Calculated properties

[r²SCAN+U] Y2MgVO6 (C2/m): yttrium electric field gradient (Vzz) = -7.88 ×10²¹ V/m², electric field gradient asymmetry η at the yttrium nucleus = 0.48, magnesium electric field gradient (Vzz) = 1.53 ×10²¹ V/m², electric field gradient asymmetry η at the magnesium nucleus = 0.34, Mg quadrupolar coupling constant CQ (absolute value) = 7.36 MHz, Mg NQR frequency ν_NQR (highest line) = 2.16 MHz
[DFT (r2SCAN)] orthorhombic Au14ZnGa (No. 65): zinc electric field gradient (Vzz) = -0.61 ×10²¹ V/m², electric field gradient asymmetry η at the zinc nucleus = 0.45, Zn quadrupolar coupling constant CQ (absolute value) = 1.80 MHz, Zn NQR frequency ν_NQR (highest line) = 0.521 MHz, gallium electric field gradient (Vzz) = 0.88 ×10²¹ V/m², electric field gradient asymmetry η at the gallium nucleus = 0.04
[DFT (r2SCAN)] tetragonal In2Ga2Al (No. 127): reflectance at a wavelength of 450 nm = 88 %, reflectance at a wavelength of 550 nm = 88 %, reflectance at a wavelength of 633 nm = 87 %, reflectance at a wavelength of 650 nm = 87 %
[DFT (r2SCAN)] tetragonal Y2Ni3RuGa4 (No. 115): Fermi-level DOS projected onto Y 4d orbitals (per eV per Y atom) = 0.65, Fermi-level DOS projected onto Ni 3d orbitals (per eV per Ni atom) = 0.41, Fermi-level DOS projected onto Ru 4d orbitals (per eV per Ru atom) = 0.51, Fermi-level DOS projected onto Ga 4s orbitals (per eV per Ga atom) = 0.037, Fermi-level DOS projected onto Ga 4p orbitals (per eV per Ga atom) = 0.36
[DFT (r2SCAN)] orthorhombic CaMgIr (No. 62): E_form = -0.36 eV per atom
[r²SCAN with HSE06 band edges] cubic hafnium pyrovanadate (No. 205), interstitial hafnium (remark: further charges may be stable): unpaired electron count at charge +4 = 0.00, unpaired electron count at charge +3 = 1, unpaired electron count at charge +2 = 2, unpaired electron count at charge +1 = 3
[r²SCAN+rVV10] film of cubic NdSe(100) on rock-salt NdSb(100): interfacial work of separation = 0.842 J/m^2, shortest interfacial contact distance = 3.27 Å, contact potential difference (CPD) = -1.47 eV
[DD-RSH-CAM with spin-orbit coupling] rhombohedral Al5BiSb4 (No. 160): theoretical difference between the lowest direct and fundamental band gaps (E_dir − Eg) in DD-RSH-CAM = 0.28 eV
[DFT (r2SCAN)] IrSn2 contact to 3C-SiC(110): specific interface energy γi = 2.23 J/m^2
[DFT (r2SCAN)] LiAg5Sb2O8 (P-4): B0 = 69 GPa
[DFT (r2SCAN)] MgRh2Zn (Fm-3m), on the lattice of MgRh2Si: mean nearest-neighbour distance = 2.577 Å, mean distance d_avg of the 8 nearest atoms from the Zn site = 2.577 Å
[r²SCAN+rVV10] Sn3Te4 (Pm-3m), (211) surface (remark: perhaps lowered by a distortion): surface energy σ = 0.23 J/m^2